Calculated properties

Ag<sub>2</sub>MgW (space group P4/nmm, tetragonal) was studied in r2SCAN meta-GGA, where its unit cell volume equals 1377 Å³ and its number of formula units Z equals 20. Within GGA-PBEsol, NbW (space group Pm-3m, cubic) is found to have a unit cell volume (2 atoms) of 32.89 Å³ and a volume per atom of 16.45 Å³. Within GGA-PBE, CaLu<sub>2</sub>Te<sub>4</sub> (space group R-3m, rhombohedral) is found to have a unit cell volume (hexagonal axes) of 730.0 Å³, a number of atoms in the cell of 21 and a volume per atom of 34.76 Å³. Within r2SCAN+U+rVV10, CuReO<sub>4</sub> (copper(I) perrhenate) (space group Cmcm, orthorhombic) is found to have a unit cell volume of 320.9 Å³ and a number of formula units Z of 4. Within r2SCAN meta-GGA, AgAsCaSr (space group F-43m, cubic) is found to have a unit cell volume of 417.3 Å³ and a number of formula units Z of 4. Ge<sub>5</sub>Sc<sub>2</sub> (space group Cmmm, orthorhombic) was studied in r2SCAN meta-GGA, where its unit cell volume equals 580.4 Å³ and its number of formula units Z equals 4. 2H-ScCuO2 (space group P63/mmc) was studied in rigid-ion Morse (force field), where its unit cell volume (Z = 2) equals 101.8 Å³. Bi<sub>2</sub>Ru (space group Pnnm, orthorhombic) was studied in r2SCAN meta-GGA, where its unit cell volume equals 144.4 Å³ and its number of formula units Z equals 2. Within GGA-PBEsol, GaMgNiRu (space group F-43m, cubic) is found to have a unit cell volume (16 atoms) of 210.1 Å³. Within GGA-PBE, C<sub>2</sub>HfSi (space group P-4m2, tetragonal) is found to have a unit cell volume (Z = 1) of 53.23 Å³. Ba2Ti6O11N2 (space group Cm) was studied in r2SCAN meta-GGA, where its unit cell volume equals 543.1 Å³ and its number of atoms in the cell equals 42. Within r2SCAN meta-GGA, MgPdScZn (space group Imm2, orthorhombic) is found to have a unit cell volume of 137.5 Å³, a number of formula units Z of 2 and a volume per atom of 17.19 Å³.